MgMo<sub>4</sub>AlC<sub>2</sub> (P-6m2) / MACE-MPA-0 (machine-learned potential) / unit cell volume (8 atoms): 110.4 Å³ / volume per atom: 13.80 Å³